Tc2ThB2 (Fddd) | DFT (PBEsol) | unit cell volume: 598.4 Å³ | number of atoms in the cell: 40 | volume per atom: 14.96 Å³
Hf2SnO6 (Immm) | SevenNet-l3i5 (machine-learned potential) | cell volume V: 199.2 Å³ | number of atoms in the cell: 18
CoMnP8 (C2) | r²SCAN+rVV10 | conventional cell volume: 291.8 Å³ | number of atoms in the cell: 20
Sn3GaSc2 (I4_1/amd) | r2SCAN meta-GGA | volume of the conventional unit cell: 530.2 Å³ | number of formula units Z: 4
RuLuO4 (P2_1/c) | r2SCAN meta-GGA | cell volume V (24 atoms): 282.7 Å³
Al3As2P (Imm2) | r2SCAN meta-GGA | unit cell volume (12 atoms): 264.4 Å³
Ta2TiSb (P4/nmm) | r2SCAN meta-GGA | cell volume: 163.0 Å³ | number of atoms in the cell: 8 | volume per atom: 20.38 Å³
ε-TiO | r2SCAN meta-GGA | volume of the conventional unit cell (6 atoms): 61.56 Å³ | volume per atom: 10.26 Å³